At the DFT-r2SCAN level, Sr2YTaO6 (P21/c) (at 300 K) shows a phononic part of the thermal conductivity of 3.1 W/(m·K), an isotopically pure κph of 3.1 W/(m·K), a phonon thermal conductivity for a grain size of 100 nm of 2.4 W/(m·K), a thermal diffusivity due to phonons of 1.3 mm²/s, a constant-volume heat capacity of 2.41 MJ/(m³ K) and a specific-heat-weighted anharmonic phonon linewidth in percent of frequency of 3.1.
According to DFT-r2SCAN, Y2PdZn (P4/mmm) has an interband part of Im ε(ω) at a photon energy of 3 eV of 7.0 and an interband part of Im ε(ω) at a photon energy of 5 eV of 8.2.
At the r2SCAN+SOC level, CrB-type SrGe (Cmcm) (remark: The undoped crystal's own electrons and holes change the coefficient by 10 μV/K or more up to 10²¹ per cm³ at 300 K, up to 10²¹ at 600 K and up to 10²¹ at 900 K, and the second set's often at heavier doping and lower temperature too. Those values, of which some even have their sign reversed, hang on the overlap, and on giving electrons and holes the same relaxation time. r2SCAN can close a real gap) shows a carrier concentration n = p in the undoped material at 300 K of 9.5e+20 cm^-3, a carrier concentration n = p in the undoped material at 600 K of 9.9e+20 cm^-3 and a carrier concentration n = p in the undoped material at 900 K of 1.1e+21 cm^-3.
At the DFT-HSE06 level, Cs3RbAs4H4 (P1) (at 3 GPa) (remark: without LO-TO splitting) shows a highest optical phonon frequency at Γ of 2041 cm⁻¹.
According to DFT-r2SCAN, Sc3Ni2Ge4 (C2/m) has an interband part of Im ε(ω) at a photon energy of 0.5 eV of 46, an interband part of Im ε(ω) at a photon energy of 0.75 eV of 32, an interband part of Im ε(ω) at a photon energy of 1 eV of 25, an interband part of Im ε(ω) at a photon energy of 1.25 eV of 24, an interband part of Im ε(ω) at a photon energy of 1.5 eV of 22 and an interband part of Im ε(ω) at a photon energy of 2 eV of 18.
At the r2SCAN+rVV10 level, the HgCd7Te8(110) surface (F-43m) (a half layer of Cd4Te4 termination above HgCd3Te4, from the bulk band edges) shows an E_vac − E_CBM of 4.74 eV.
According to DFT-r2SCAN, NiPdSn4 (P4/mmm) has a free-carrier plasma frequency of 5.98 eV, a square root of the mean-square Fermi velocity of 8.92 ×10⁵ m/s, a ρλ of 13.0 ×10⁻¹⁶ Ω m², a lowest plasma frequency ωp of 5.92 eV, a highest plasma frequency ωp in any direction of 6.00 eV and a product of bulk resistivity and mean free path (ρ0λ) along the optimal axis of 12.8 ×10⁻¹⁶ Ω m².
According to DFT-r2SCAN, Ba2RhIr3Sn4 (P-4m2) has a ⟨V_Bader⟩(Ba) of 24.6 Å^3, a ⟨V_Bader⟩(Rh) of 21.9 Å^3, a ⟨V_Bader⟩(Ir) of 26.7 Å^3 and a ⟨V_Bader⟩(Sn) of 20.5 Å^3.